Computed values

1. tetragonal NiHfSr2O6 (P4/mmm, no. 123), -0.75% biaxial strain in the (110) plane: PBEsol+DMFT γ 4.27 mJ/(mol K²)
2. orthorhombic NbAsS (Immm, no. 71): PBEsol+DMFT γ 5.955 mJ/(mol K²)
3. cubic NiSr3O (Pm-3m, no. 221): PBEsol+DMFT γ 14.235 mJ/(mol K²)
4. tetragonal RhIrBaP2 (I-4m2, no. 119): PBEsol+DMFT γ 6.200 mJ/(mol K²)
5. triclinic ordered MnAs1.5P2.5 (P1, no. 1): PBEsol+DMFT γ 1.075 mJ/(mol K²)
6. rhombohedral AlNi2Ca (R-3m, no. 166): PBEsol+DMFT γ 6.948 mJ/(mol K²)
7. MnFe2Ni (I4/mmm): PBEsol+DMFT γ 60.92 mJ/(mol K²)
8. orthorhombic Cu3Pt2Co (Pmmm, no. 47), +1.5% biaxial strain in the (001) plane, other dimensions held: PBEsol+DMFT γ 58.452 mJ/(mol K²)
9. tetragonal AuCoCaSi2 (I-4m2, no. 119): PBEsol+DMFT γ 19.460 mJ/(mol K²)
10. monoclinic AlCoSi (P21/m, no. 11): PBEsol+DMFT γ 4.197 mJ/(mol K²)
11. orthorhombic ordered Co2Si0.5Ge0.5 (Imma, no. 74), on the lattice of Pd4SiGe: PBEsol+DMFT γ 54.96 mJ/(mol K²)
12. FeB-type MnB (Pnma, no. 62), -2% biaxial strain in the (100) plane: PBEsol+DMFT γ 14.976 mJ/(mol K²); vs experiment: unstrained MnB (Pnma): Sommerfeld coefficient = 5.48 mJ/(mol K²)
13. Ni4InSn6 (I-42m), (001) surface, 4.7 Å film: PBEsol+DMFT γ 18.66 mJ/(mol K²)
14. Co2C (Pnnm), -0.8% uniaxial strain along [001]: PBEsol+DMFT γ 9.603 mJ/(mol K²)
15. tetragonal SnNi8 (I4/mmm, no. 139), +3% biaxial strain in the (001) plane, other dimensions held: PBEsol+DMFT γ 97.74 mJ/(mol K²)
16. B2 AlCo (Pm-3m, no. 221): PBEsol+DMFT γ 2.096 mJ/(mol K²)
17. orthorhombic CuBaSO (Pmmm, no. 47): PBEsol+DMFT γ 4.492 mJ/(mol K²)
18. FeCoMn (Pnma): PBEsol+DMFT γ 14.331 mJ/(mol K²)
19. tetragonal LaNiGe2Sn (I4mm, no. 107): PBEsol+DMFT γ 3.000 mJ/(mol K²)
20. La3FeSn (P4mm): PBEsol+DMFT γ 8.835 mJ/(mol K²)
21. orthorhombic CoFeLaAsN (Cmc21, no. 36): PBEsol+DMFT γ 26.685 mJ/(mol K²)
22. hexagonal AlTi4C2S (P-6m2, no. 187): PBEsol+DMFT γ 5.880 mJ/(mol K²)
23. tetragonal NiRhSi2 (P4mm, no. 99): PBEsol+DMFT γ 2.876 mJ/(mol K²)
24. MnCo2Pt8 (C2/m), on the lattice of MnCo2Ni8: PBEsol+DMFT γ 62.65 mJ/(mol K²)